At the r2SCAN level, TaRu3Ga2 (#123) shows a 5d orbital population per Ta atom (occupied states) of 3.7, a DOS-weighted average of E − E_F over occupied Ta 5d states of -3.63 eV, a 4d orbital population per Ru atom (occupied states) of 7.4, a DOS-weighted average of E − E_F over occupied Ru 4d states of -2.60 eV, a 4s orbital population per Ga atom (occupied states) of 1.0 and a DOS-weighted average of E − E_F over occupied Ga 4s states of -7.57 eV.

At the r2SCAN+rVV10 level, Ta2PdTe5 (#63) shows a volume-normalised absorption cross-section of a small spherical particle in water over 400–700 nm of 13 μm²/μm³ and a volume-normalised absorption cross-section of a small spherical particle in water over 700–1350 nm of 4.9 μm²/μm³.

According to r2SCAN+rVV10, SnSiS3 (#14) (at 300 K) has an a-axis lattice thermal conductivity of a single 100 nm grain of 0.53 W/(m K), a lattice thermal conductivity along the b axis within a single 100 nm grain of 0.78 W/(m K) and a κ_L along c in a single 100 nm grain of 1.7 W/(m K).

According to r2SCAN, the zeta-Cu10Sn3 (10-11) surface (#176) (outermost layer half a layer of Cu, subsurface Cu) has a work function φ of 4.45 eV.

At the r2SCAN+U level, Rb4Fe2O5 (#15) shows an rms vibrational amplitude of O in the a direction at 298 K of 0.146 angstrom, a root mean square displacement (RMSD) of O along the crystallographic b axis at 298 K of 0.137 angstrom and a √⟨u_c²⟩ of O at 298 K of 0.144 angstrom.

At the r2SCAN+rVV10 level, BaHBr (#129) shows a pressure coefficient of the highest-frequency mode of 21.0 cm-1/GPa, a mode Grüneisen parameter γ of the highest optical phonon of 0.82, a minimum mode Grüneisen parameter for frequencies at or above 50 cm-1 of 0.6 and a volumetric elastic modulus of 34 GPa.

At the PBEsol level, RbScTe2 (R-3m) shows a frequency of the lowest Γ-point optical mode (negative values denote imaginary frequencies) of 67.88 cm-1.

According to PBEsol, HgIn4Sb4Se (R3m) (+0.8% uniaxial strain along [11-20]) has a calculated energy gap of 0.00 eV.

At the r2SCAN level, SrW2O7 (#2) shows a crystallographic density D_x of 6.72 g cm⁻³, a formation energy ΔE_cp relative to the most competing phases of 42 meV atom⁻¹ and a cohesive energy (E_coh) of 6.38 eV per atom.

According to MS-PBEl, HfPdAgCd (#216) has an average DOS within approximately ±0.2 eV of the Fermi level of 0.592 states/eV per atom and an average electron speed at the Fermi level of 4.955 10⁵ m/s.

At the r2SCAN+rVV10 level, Ba2Ag4Sb3As (#115) shows an average interband dielectric loss factor ε″ over the 800–2500 nm band of 17.

At the r2SCAN+U level, RbV2MoO8 (#2) shows a principal EFG component V_zz at the Rb site of -2.50 ×10²¹ V/m², a rubidium electric field gradient (EFG) asymmetry parameter of 0.57, a magnitude of C_Q(Rb) of 8.07 MHz, a maximum rubidium nuclear quadrupole resonance (NQR) frequency of 4.25 MHz, a principal EFG component V_zz at the V site of -2.51 ×10²¹ V/m² and a vanadium electric field gradient (EFG) asymmetry parameter of 0.66.